PBEsol predicts that orthorhombic Ir4CaSrGe4 (space group Cmmm) has a unit cell volume of 362.2 Å³, a number of formula units Z of 2 and a volume per atom of 18.11 Å³.

r2SCAN gives orthorhombic CuBa2Ge3 (space group Fmmm) a cell volume of 1281 Å³ and a number of atoms in the cell of 48.

LAK gives hexagonal HgCaO2 (space group P63/mmc) a cell volume V (8 atoms) of 142.4 Å³.

r²SCAN+D3(BJ)-ATM predicts that monoclinic HgNa2SiS3Te (space group Cm) has a unit cell volume (16 atoms) of 399.1 Å³.

PBEsol gives hexagonal Al3Zr4 (space group P6/mmm) a unit-cell volume (Z = 1) of 135.2 Å³ and a volume per atom of 19.31 Å³.

PBE gives Sr3BiN (space group Pm-3m) a volume of the unit cell of 144.7 Å³, a number of atoms in the cell of 5 and a volume per atom of 28.94 Å³.

PET-OMAD-S (machine-learned potential) predicts that trigonal Si2GeSn (space group P3m1) has a cell volume (4 atoms) of 95.96 Å³.

r2SCAN gives Mo (space group Im-3m) a cell volume V of 31.30 Å³, a number of atoms in the cell of 2 and a volume per atom of 15.65 Å³.

r2SCAN predicts that HfTa2Co2CuInSnGe (space group P3m1) has a conventional cell volume of 155.0 Å³, a number of atoms in the cell of 9 and a volume per atom of 17.22 Å³.

r²SCAN+rVV10 predicts that tetragonal BeSiN2 (space group P-42c) has a volume of the unit cell (Z = 4) of 132.3 Å³.

PBEsol predicts that orthorhombic Al2DyLa5 (space group Amm2) has a cell volume V (Z = 2) of 456.6 Å³.

Stillinger-Weber (force field) predicts that orthorhombic Zn6S5Se (space group Pmm2) has a unit-cell volume of 244.7 Å³ and a number of formula units Z of 1.

r²SCAN+rVV10 gives tetragonal Rh2SrSb2 (space group P4/nmm) a cell volume V of 218.3 Å³ and a number of formula units Z of 2.

r²SCAN+U predicts that AlMoO3 (space group P21/m) has a unit cell volume (Z = 2) of 119.2 Å³.

PET-MAD-S 1.6 (machine-learned potential) gives monoclinic PtIr3Nb4 (space group P2/m) a conventional cell volume (8 atoms) of 128.3 Å³.

r2SCAN predicts that tetragonal Zn2Hg3Te5 (space group I-4m2) has a volume of the conventional unit cell of 651.6 Å³ and a number of formula units Z of 2.